zirconium tantalum gallium carbide Zr4TaGa2C3 (space group #160) by GGA-PBE -> total spin moment 0.00 μB per formula unit
Heusler TiCo2Al (space group #225) by rSCAN -> net magnetic moment 1.00 μB/formula unit
magnesium cadmium sulfide MgCdS2 (space group #216) by r²SCAN -> net moment per formula unit 0.00 μB
Ba4In2Te2Se5 (space group #127) by r²SCAN+rVV10 -> magnetic moment per formula unit 0.00 μB
YTaC2 (space group R-3m) by r²SCAN -> magnetic moment per formula unit 0.00 μB
Ag-Fe-Rh-Ga compound AgFeRh4Ga2 (space group #123) by GGA-PBEsol -> net moment 4.51 μB per formula unit
chromium cobalt germanide CrCoGe (space group #194) by GGA-PBEsol (remark: other calculations of this phase find no net moment) -> magnetic moment 2.20 μB per formula unit
copper molybdate-III by HISS (remark: not the ground state) -> net magnetic moment 1.00 μB per formula unit